Computed values

r2SCAN+rVV10 predicts that Cs2YbMgBi2 [P-4m2] has a shear modulus of 9.4 GPa, a Young's modulus of 24.3 GPa, a Poisson ratio of 0.29, a density of 6.03 g/cm³, a hydrostatic bulk modulus of 19.2 GPa and a universal anisotropy index of 1.7.